Simulation summary

r²SCAN+U+rVV10 run on NiSnF4 in C2 finished: electron effective mass = 1.40 m₀
PET-OMat-S (machine-learned potential) run on Fe2NiSn in F-43m finished: bulk modulus K = 138 GPa
r²SCAN+U run on Na2NpVO6 in C2/m finished: ΔHf = -2.54 eV per atom
HSE06 run on ZnHfN2(11-20) slab in P3m1, top layer ZnHfN2, then ZnHfN2, from the bulk band edges finished: VBM depth below vacuum = 4.64 eV